Calculated properties

DFT (r2SCAN) run on copper(I) sulfide (space group P-1) finished: density = 5.42 g/cm³, energy above competing phases = 41 meV/atom, cohesive energy = 3.76 eV/atom [lab value: Cu2S (chalcocite, P21/c): density 5.6 g/cm³ (293 K); Cu2S (phase not stated): cohesive energy 3.55 eV per atom (heats of formation)]
r2SCAN+rVV10 run on K2GaCl5 (space group C2/c) finished: density = 2.54 g/cm³, energy above competing phases = 88 meV/atom, cohesive energy = 3.26 eV/atom
r2SCAN+rVV10 run on FeH(OH)F2·H2O (space group C2/m) finished: density = 2.75 g/cm³, energy above competing phases = 55 meV/atom, cohesive energy = 3.87 eV/atom
r2SCAN+U run on O'3-sodium nickel oxide finished: density = 4.84 g/cm³, energy above competing phases = 18 meV/atom, states at Fermi level = 0.08 per eV per atom [lab value: density 4.72 g/cm³ (monoclinic low-temperature form)]